Computed values

[DFT-r2SCAN] MoN2 in P-6m2: largest thickness-shear coupling k² = 3.2 %, maximum effective transverse piezoelectric stress constant of a clamped thin film = 1.22 C m⁻², maximum piezoelectric energy-harvesting figure of merit (FOM) = 10.5 GPa
[PBEsol+U] SnTa3(PO4)6 in R3: largest thickness-shear coupling k² = 7.8 %, maximum effective transverse piezoelectric stress constant of a clamped thin film = 0.57 C m⁻², maximum piezoelectric energy-harvesting figure of merit (FOM) = 3.6 GPa
[r²SCAN and HSE06] AgAlCr4Se8 in F-43m: largest thickness-shear coupling k² = 0.3 %, maximum effective transverse piezoelectric stress constant of a clamped thin film = 0.12 C m⁻², maximum piezoelectric energy-harvesting figure of merit (FOM) = 0.14 GPa
[DFT-r2SCAN] ZnGa2S4 in P-42m: largest thickness-shear coupling k² = 0.5 %, maximum effective transverse piezoelectric stress constant of a clamped thin film = 0.14 C m⁻², maximum piezoelectric energy-harvesting figure of merit (FOM) = 0.23 GPa
[DFT-r2SCAN] MgZnSeS in P3m1: largest thickness-shear coupling k² = 3.2 %, maximum effective transverse piezoelectric stress constant of a clamped thin film = 0.33 C m⁻², maximum piezoelectric energy-harvesting figure of merit (FOM) = 1.5 GPa
[r²SCAN+U and HSE06] BaTmFe4O7 in P2_1: largest thickness-shear coupling k² = 8.5 %, maximum effective transverse piezoelectric stress constant of a clamped thin film = 0.97 C m⁻², maximum piezoelectric energy-harvesting figure of merit (FOM) = 6.6 GPa
[r²SCAN+rVV10 and r²SCAN] CdAlBiTe in R3m: largest thickness-shear coupling k² = 0.2 %, maximum effective transverse piezoelectric stress constant of a clamped thin film = 0.07 C m⁻², maximum piezoelectric energy-harvesting figure of merit (FOM) = 0 GPa
[r²SCAN+U and HSE06] BaLaCrO4 in I4mm: largest thickness-shear coupling k² = 5.5 %, maximum effective transverse piezoelectric stress constant of a clamped thin film = 1.05 C m⁻², maximum piezoelectric energy-harvesting figure of merit (FOM) = 5.0 GPa
[DFT-r2SCAN] CdBeO2 in Pna21: largest thickness-shear coupling k² = 10.1 %, maximum effective transverse piezoelectric stress constant of a clamped thin film = 1.32 C m⁻², maximum piezoelectric energy-harvesting figure of merit (FOM) = 17.1 GPa